Calculated properties

With r2SCAN, quasi-harmonic to first order, at constant pressure, with the electrons' part, if any, we obtain for keithconnite (Pd20Te7) a heat capacity at constant pressure at 300 K (r2SCAN) of 680 J/(mol K).
With DFT-r2SCAN, we obtain for SrPtZn6 [P4/mmm, #123] an energy above the ground-state hull of 117 meV per atom, a cohesive energy (E_coh) of 2.33 eV/atom, a density of states at the Fermi energy of 0.45 per eV per atom, a bare linear specific-heat coefficient γb of 8.56 mJ/(mol K²), a D_calc of 7.42 g cm⁻³ and an E_form (SOC) of -0.285 eV/atom.
Calculations on ZnIn [Pm-3m, #221] with DFT-r2SCAN yield an energy above the ground-state hull of 181 meV per atom, a cohesive energy (E_coh) of 1.76 eV/atom, a density of states at the Fermi energy of 0.37 per eV per atom, a bare linear specific-heat coefficient γb of 1.76 mJ/(mol K²) and a D_calc of 7.23 g cm⁻³.
Calculations on BaLaPd4GeSi3 [P4/mmm, #123] with r2SCAN, harmonic yield a r2SCAN ratio of the top to the bottom of the first phonon gap (1 if gapless) of 1.08, a zero-point energy (ZPE) calculated with r2SCAN of 28.5 meV per atom and a S_vib(298 K, r2SCAN) of 376 J/(mol K).